Computed values

According to r2SCAN, YMo₂N₅ in Pnc2, No. 30 has an E_form of -0.75 eV/atom.
At the r2SCAN level, TiAu₆In in C2/m, No. 12 shows a shortest Au–Au distance of 2.84 angstrom, a minimum Ti–Au interatomic distance of 2.86 angstrom and a minimum Au–In interatomic distance of 2.91 angstrom.